Calculated properties

We ran DFT-r2SCAN on Ta2NbW2C5 [C2/m] and found that its unit cell volume (Z = 2) is 217.7 Å³.
We ran MACE-MPA-0+D3(BJ) (machine-learned potential) on half-Heusler TiNiSi and found that its unit cell volume is 166.8 Å³ and its number of atoms in the cell is 12.
When orthorhombic intermetallic NbRhNi [Amm2] is calculated with DFT-PBEsol, the unit cell volume is 165.5 Å³ and the number of atoms in the cell is 12.
We ran DFT-r2SCAN on trigonal intermetallic Zr₃Co [P-3m1] and found that its unit cell volume (8 atoms) is 166.2 Å³.
When orthorhombic GaAlPSb [Pmm2] is calculated with DFT-PBEsol, the unit cell volume is 97.12 Å³ and the number of atoms in the cell is 4.
When rhombohedral BaPd₂Ge (barium palladium germanide) [R-3m] is calculated with r2SCAN+rVV10, the unit cell volume (hexagonal axes) is 276.7 Å³ and the number of atoms in the cell is 12.
When Y3AgCu2 [P4/mmm] is calculated with DFT-PBEsol, the unit cell volume (6 atoms) is 126.3 Å³.
We ran DFT-PBE on cubic AlP and found that its unit cell volume (8 atoms) is 167.1 Å³.
When tetragonal Re₆PbGeC₂ [P4/mmm] is calculated with DFT-PBE, the unit cell volume (Z = 1) is 141.4 Å³.
When tetragonal SnSi₃ (tin silicide) [P-4m2] is calculated with PET-OMAD-S (machine-learned potential), the unit cell volume is 92.77 Å³ and the number of formula units Z is 1.
We ran DFT-PBEsol on monoclinic SnGeSi [C2/m] and found that its unit cell volume is 304.4 Å³ and its number of formula units Z is 4.
When orthorhombic C₂H₆Se₂ [Fdd2] is calculated with r2SCAN+D4, the unit cell volume (Z = 16) is 2006 Å³.